Within r2SCAN meta-GGA, lithium strontium orthosilicate (Li$_{2}$SrSiO$_{4}$) (space group P3$_{1}$21, No. 152) (remark: signs depend on the cell's orientation) is found to have a SHG coefficient d$_{11}$ of 0.17 pm/V.

nitrate of potash (KNO$_{3}$) (space group R3m, No. 160) was studied in r2SCAN meta-GGA (remark: signs depend on the cell's orientation), where its SHG coefficient d$_{22}$ equals 1.60 pm/V, its SHG coefficient d$_{31}$ equals -0.19 pm/V and its SHG coefficient d$_{33}$ equals -0.18 pm/V.